DFT results

According to r2SCAN, hexagonal HfV6Sn6 (P6/mmm) has a net spin moment (with spin-orbit coupling) of 0.74 μB per formula unit.